CaCd2P2 in P-3m1 by r²SCAN → cell volume (Z = 1) 112.4 Å³, volume per atom 22.48 Å³
WMo3N4 in P-3m1 by MACE-MPA-0 (machine-learned potential) → unit cell volume (8 atoms) 79.46 Å³, volume per atom 9.933 Å³
rhombohedral Ga3Al2P4As in R3m by LDA → unit cell volume (hexagonal axes) 609.3 Å³, number of atoms in the cell 30
orthorhombic CaSn2S4 in Pnma by r2SCAN+rVV10 → unit cell volume (28 atoms) 758.0 Å³, volume per atom 27.07 Å³
rhombohedral Sn2BiTaO6 in R-3 by LDA → unit cell volume (hexagonal axes, 30 atoms) 420.6 Å³
Zr2WN in P63/mmc by HSE06 → volume of the conventional unit cell 126.6 Å³, number of atoms in the cell 8, volume per atom 15.83 Å³
Co2Ni2Cu in P-3m1 by HSE06 (remark: doubtful) → cell volume V 59.78 Å³, number of formula units Z 1
monoclinic ZrPtSe3Te in Cm by r2SCAN+D3(BJ) → volume of the conventional unit cell (Z = 2) 303.9 Å³
orthorhombic Nb3W in Immm by r²SCAN → unit cell volume (Z = 2) 139.2 Å³, volume per atom 17.40 Å³
monoclinic Pr4Mg3Rh2 in P2/m by r²SCAN → unit-cell volume (Z = 1) 243.0 Å³
rhombohedral CaInAsSe in R3m by r²SCAN → unit-cell volume (hexagonal axes, Z = 3) 382.4 Å³
hexagonal LaPdGa in P-6m2 by r2SCAN+SOC → cell volume V 68.98 Å³, number of atoms in the cell 3